LiNbOsPb in #216
functional: GGA-PBEsol
volume of the conventional unit cell (16 atoms): 259.4 Å³
volume per atom: 16.21 Å³

TiHfCr4 in #216
functional: MS-PBEl
volume of the conventional unit cell: 330.9 Å³
number of atoms in the cell: 24
volume per atom: 13.79 Å³

Cs4PtO4 in #12
functional: r²SCAN
volume of the conventional unit cell (Z = 2): 437.8 Å³

TiTaWAl5 in #123
functional: PET-OMAD-S (machine-learned potential)
volume of the conventional unit cell (Z = 1): 125.5 Å³

BaFe2Al6Si3 in #191
functional: r²SCAN
volume of the conventional unit cell (Z = 1): 200.9 Å³

Rb2PdHg2Cl8 in #12
functional: r²SCAN
volume of the conventional unit cell: 738.1 Å³
number of formula units Z: 2

Nb7Ge2C6 in R-3m
functional: r²SCAN
volume of the conventional unit cell (hexagonal axes, Z = 3): 571.0 Å³

KBeGaBr4 in #11
functional: r2SCAN+rVV10
volume of the conventional unit cell: 401.4 Å³
number of formula units Z: 2

MgCd3STe3 in #156
functional: HSE
volume of the conventional unit cell: 256.9 Å³
number of atoms in the cell: 8

W2Al in #164
functional: GGA-PBEsol
volume of the conventional unit cell: 45.95 Å³
number of atoms in the cell: 3

antifluorite Li2S
functional: WC
volume of the conventional unit cell: 187.1 Å³
number of atoms in the cell: 12

CdSiN2 in #166
functional: r²SCAN
volume of the conventional unit cell (hexagonal axes, Z = 3): 185.5 Å³